Q: What does DFT-PBEsol give for zircon-type CaCrO4?
A: The unit cell volume (Z = 4) is 324.8 Å³.

Task: estimate the DFT-r2SCAN result for AgInY3 (Cmcm, no. 63).
Answer: unit cell volume 541.4 Å³ and number of atoms in the cell 20

Task: estimate the DFT-r2SCAN result for In3O (R-3m).
Answer: unit cell volume (hexagonal axes, Z = 6) 517.0 Å³

Q: What does DFT-r2SCAN give for Al5Ge3 (Cmmm, no. 65)?
A: The unit cell volume (16 atoms) is 268.9 Å³.

Q: What does DFT-PBEsol give for Ge2NiPt (Pmn2_1, no. 31)?
A: The unit cell volume is 118.1 Å³ and the number of formula units Z is 2.

Task: estimate the r²SCAN+D3(BJ)-ATM result for BeSe2 (Pa-3, no. 205).
Answer: unit cell volume (Z = 4) 206.0 Å³

Q: What does PET-OMATPES (a learned potential that was trained on r²SCAN), at its own relaxed structure and not DFT's give for AlNi2Ti (Fm-3m, no. 225)?
A: The unit cell volume is 199.7 Å³ and the number of formula units Z is 4.

Task: estimate the SCAN result for rutile IrO2.
Answer: unit cell volume (Z = 2) 63.52 Å³

Q: What does DFT-r2SCAN give for Cu2GeHgS2Se2 (Fmm2, no. 42)?
A: The unit cell volume is 688.3 Å³ and the number of formula units Z is 4.

Task: estimate the DFT-r2SCAN result for PdRh2Zr (P4/mmm, no. 123).
Answer: unit cell volume 61.67 Å³ and number of formula units Z 1

Q: What does r²SCAN+SOC give for Li3Pt (Fm-3m, no. 225)?
A: The unit cell volume (Z = 4) is 219.4 Å³.

Task: estimate the DFT-r2SCAN result for Cr2GaGe (Cmmm).
Answer: unit cell volume (160 atoms) 2622 Å³

Task: estimate the DFT-r2SCAN result for Al3GaInSb5 (Imm2, no. 44).
Answer: unit cell volume 608.2 Å³ and number of formula units Z 2

Task: estimate the DFT-r2SCAN result for AlGaOs3Si3 (P-1, no. 2).
Answer: unit cell volume (Z = 2) 227.8 Å³ and volume per atom 14.24 Å³

Q: What does DFT-r2SCAN give for K4MnO4 (P-1)?
A: The unit cell volume is 326.2 Å³ and the number of atoms in the cell is 18.

Task: estimate the r²SCAN+rVV10 result for Cl6K2Th (I4/m, no. 87).
Answer: unit cell volume 550.4 Å³, number of formula units Z 2 and volume per atom 30.58 Å³

Task: estimate the DFT-PBEsol result for fcc Ga.
Answer: unit cell volume 70.92 Å³, number of atoms in the cell 4 and volume per atom 17.73 Å³

Task: estimate the SOGGA result for LaO6Pb2Ta (R-3, no. 148).
Answer: unit cell volume (hexagonal axes) 455.4 Å³ and number of atoms in the cell 30

Q: What does SevenNet-l3i5 (machine-learned potential) give for O6Pb2SiTi (P4/mmm, no. 123)?
A: The unit cell volume (Z = 1) is 115.0 Å³ and the volume per atom is 11.50 Å³.

Task: estimate the DFT-PBE result for AlBNSb (Pmm2, no. 25).
Answer: unit cell volume (Z = 1) 59.42 Å³

Q: What does DFT-r2SCAN give for Ag2Nb5 (I4/mmm, no. 139)?
A: The unit cell volume is 249.7 Å³ and the number of atoms in the cell is 14.

Q: What does DFT-r2SCAN give for Co2N3NbSr (Cmcm, no. 63)?
A: The unit cell volume (140 atoms) is 2164 Å³ and the volume per atom is 15.46 Å³.

Q: What does DFT-r2SCAN give for BaMg3O4 (P21/m)?
A: The unit cell volume is 1029 Å³ and the number of formula units Z is 10.

Q: What does rVV10 give for Ca2FeO3Br (P4/nmm) (remark: not the ground state)?
A: The unit cell volume (Z = 2) is 219.6 Å³.